Calculated properties

niobium subnitride (Nb2N) in R-3m, #166 was studied in PBEsol+DMFT, where its electronic heat capacity coefficient γ equals 5.271 mJ/(mol K²). Within DFT (r2SCAN), melt-quenched amorphous Al$_{25}$B$_6$Ti$_{69}$ (remark: a learned potential made the glass; some cells are partly ordered) is found to have a states at Fermi level of 0.93 per eV per atom and a bare Sommerfeld coefficient of 2.6 ×10⁻⁴ k_B/K per atom.